First-principles data

At the r2SCAN level, Li2SrTiS4 (I-42m) shows a unit cell volume (Z = 2) of 345.1 Å³. According to r2SCAN, ErRhSi (Pnma) has a unit cell volume of 209.9 Å³ and a number of atoms in the cell of 12. According to MACE-MPA-0 (machine-learned potential), ScZn2SbO6 (R3) has a unit cell volume (hexagonal axes) of 344.9 Å³ and a number of formula units Z of 3. At the HSE06 level, Ba3Au2Hg2As4 (P-3m1) shows a volume of the unit cell of 303.9 Å³, a number of atoms in the cell of 11 and a volume per atom of 27.62 Å³. At the HSE06 level, CsMg3ZnBiAs2 (Pmm2) shows a volume of the conventional unit cell of 228.0 Å³, a number of formula units Z of 1 and a volume per atom of 28.50 Å³. At the PBEsol level, YCuP2 (I-4m2) shows a unit cell volume (8 atoms) of 136.4 Å³. At the PET-OMAD-S (machine-learned potential) level, HfAgZn (I4mm) shows a volume of the unit cell (Z = 2) of 102.1 Å³ and a volume per atom of 17.01 Å³. At the r2SCAN level, Na2SnTe4 (P21/c) shows a unit cell volume (Z = 4) of 1023 Å³. According to revPBE, α-moly disilicide (I4/mmm) has a conventional cell volume (Z = 2) of 81.93 Å³. At the r2SCAN level, Ca2HfSe4 (I4/mmm) shows a unit cell volume of 391.4 Å³, a number of formula units Z of 2 and a volume per atom of 27.96 Å³. At the r2SCAN level, BaPb5ZrO8 (Immm) shows a unit-cell volume (30 atoms) of 556.3 Å³. At the PBEsol level, Ca6Sn2O (Fm-3m) shows a volume of the conventional unit cell (36 atoms) of 926.1 Å³. At the r2SCAN level, La4Ge2N (Cmce) shows a unit cell volume of 776.2 Å³ and a number of formula units Z of 4. At the PET-MAD-S 1.6 (machine-learned potential) level, KHgTlTe (F-43m) shows a unit cell volume (16 atoms) of 546.1 Å³ and a volume per atom of 34.13 Å³. According to PBEsol, MoAu2 (Cmcm) has a conventional cell volume (Z = 4) of 195.0 Å³. According to PET-OMat-S (machine-learned potential), HfTi3O8 (Cm) has a cell volume (24 atoms) of 308.9 Å³ and a volume per atom of 12.87 Å³. At the HSE06 level, MgZnTe2 (P-4m2) shows a unit cell volume (8 atoms) of 250.6 Å³ and a volume per atom of 31.33 Å³. According to r2SCAN, KSr(CO3)F (P-6m2) has a unit-cell volume of 112.3 Å³ and a number of atoms in the cell of 7. At the r2SCAN level, tetragonal zircon BiVO4 (I41/amd) shows a unit cell volume of 344.8 Å³ and a number of formula units Z of 4. At the revPBE+D3 level, Ba2YTaO6 (Fm-3m) shows a unit cell volume (Z = 4) of 607.6 Å³. At the LDA level, ZrPd5 (Cmmm) shows a unit cell volume (Z = 2) of 179.7 Å³. At the optB86b-vdW level, rock-salt hafnium(IV) carbide (Fm-3m) shows a conventional cell volume of 99.52 Å³ and a number of formula units Z of 4. According to r2SCAN, K2NiCl4 (P4/mmm) has a cell volume V (7 atoms) of 199.8 Å³ and a volume per atom of 28.54 Å³. At the rigid-ion Morse (force field) level, GeSi2O6 (C2) shows a volume of the conventional unit cell of 247.4 Å³ and a number of formula units Z of 2.